{"compound": "K3GeO3(NH2)", "space_group": "P-1", "method": "r²SCAN shifted to the HSE06 gap", "static refractive index n(0)": 1.62, "ion-clamped dielectric constant": 2.64, "optical constant n at 589 nm": 1.64, "long-wavelength birefringence": 0.012, "Δn at 589 nm": 0.014, "Abbe value": 46}
{"compound": "Ti5VNiPd", "space_group": "Pmm2", "system": "+3% biaxial strain in the (100) plane", "method": "GGA-PBEsol", "average volume per atom [Å³ per atom]": 15.2}
{"compound": "La3Y2LuO9", "space_group": "P3m1", "system": "neutral oxygen vacancy (next to 4 La), 45-atom cell, from the pure elements", "method": "GGA-PBEsol", "formation enthalpy [eV]": 6.47}
{"compound": "LaGa0.5Y0.5O3–LaAl0.25Sc0.75O3 heterointerface, (001) orientation, at the in-plane lattice constant of LaGa0.5Y0.5O3", "method": "a dielectric-dependent hybrid+SOC", "barrier height for holes going from LaGa0.5Y0.5O3 to LaAl0.25Sc0.75O3 [eV]": -0.068, "theoretical E_g(LaGa0.5Y0.5O3) [eV]": 6.672, "theoretical E_g(LaAl0.25Sc0.75O3) [eV]": 6.212}
{"compound": "CaLa5Se6", "space_group": "C2/m", "method": "r²SCAN+rVV10", "5d orbital population per La atom (occupied states)": 2.1, "4f orbital population per La atom (occupied states)": 0.2, "occupied La 4f band center relative to the Fermi level [eV]": -2.45, "4p orbital population per Se atom (occupied states)": 4.6, "occupied Se 4p band center relative to the Fermi level [eV]": -4.42}
{"compound": "BaNi2Zn3", "space_group": "Cmcm", "method": "SevenNet-l3i5 (machine-learned potential)", "formation energy from the elements [eV atom⁻¹]": -0.26}
{"compound": "TiB2/Ga2AsP(001)", "method": "r²SCAN", "specific interfacial energy [J/m^2]": 1.98}
{"compound": "Pt5ZnP", "space_group": "P4/mmm", "method": "r²SCAN", "bulk modulus [GPa]": 234}
{"compound": "ordered In0.25Al0.75Te", "space_group": "P63mc", "system": "holes in the valence band", "method": "HSE06+SOC", "Seebeck coefficient S at T = 600 K and doping concentration 1e+18 cm⁻³ [uV/K]": 485, "Seebeck coefficient S at T = 600 K and doping concentration 1e+19 cm⁻³ [uV/K]": 287, "Seebeck coefficient S at T = 600 K and doping concentration 1e+21 cm⁻³ [uV/K]": 23}
{"compound": "KZnB3O6", "space_group": "P-1", "method": "r²SCAN", "formation energy from the elements [eV atom⁻¹]": -2.42}
{"compound": "Mg5In", "space_group": "Cm", "method": "r²SCAN", "real permittivity ε′ at 633 nm": -34, "imaginary part of the dielectric function at 633 nm": 13}
{"compound": "V5Au", "space_group": "Cmmm", "system": "(100) surface, 8.7 Å film", "method": "GGA-PBEsol", "density of states N(E) averaged over approximately E_F ± 0.2 eV [states/eV per atom]": 1.240}
{"compound": "CaIr6In6", "space_group": "Immm", "method": "r²SCAN", "absorptive part of the interband relative permittivity at 3 eV": 8.6, "absorptive part of the interband relative permittivity at 5 eV": 8.3}
{"compound": "1T-hafnium(IV) telluride", "space_group": "P-3m1", "method": "r²SCAN+SOC", "remark": "The undoped crystal's own electrons and holes change the coefficient by 10 μV/K or more up to 10²⁰ per cm³ at 300 K, up to 10²⁰ at 600 K and up to 10²¹ at 900 K, and the second set's often at heavier doping and lower temperature too. Those values, of which some even have their sign reversed, hang on the overlap, and on giving electrons and holes the same relaxation time. r2SCAN can close a real gap. HSE06 gives these bands no gap", "undoped a-axis Seebeck coefficient at 300 K [uV/K]": -26, "undoped a-axis Seebeck coefficient at 600 K [uV/K]": -44, "undoped a-axis Seebeck coefficient at 900 K [uV/K]": -51, "Seebeck coefficient along c at zero doping and T = 300 K [uV/K]": 0, "Seebeck coefficient along c at zero doping and T = 600 K [uV/K]": 13, "Seebeck coefficient along c at zero doping and T = 900 K [uV/K]": 30}
{"compound": "ScCo2CSi", "space_group": "Fmm2", "method": "GGA-PBEsol", "average volume per atom [Å³ per atom]": 10.9}
{"compound": "ZrNb3Co8", "space_group": "P3m1", "method": "r²SCAN+SOC", "spin magnetisation [T]": 0.89}